* AuNSc3 [#167]: r²SCAN average Bader volume of Sc 11.0 Å^3, average Bader volume of Au 36.6 Å^3, average Bader volume of N 14.4 Å^3